At the r2SCAN+rVV10 level, monoclinic BaPt2Sb2 (C2/m, no. 12) shows a N(EF) with SOC of 0.49 per eV per atom.
According to r2SCAN+rVV10, monoclinic Ag3SnSe2S2 (C2, no. 5) has a N(EF) with SOC of 0.70 per eV per atom.
According to DFT (r2SCAN), cubic LaAuInGa (F-43m, no. 216) has a N(EF) with SOC of 0.34 per eV per atom.
According to DFT (r2SCAN), orthorhombic TiTa2C3 (Immm, no. 71) has a N(EF) with SOC of 0.29 per eV per atom and a cohesive energy per atom with spin-orbit coupling (SOC) of 7.93 eV/atom.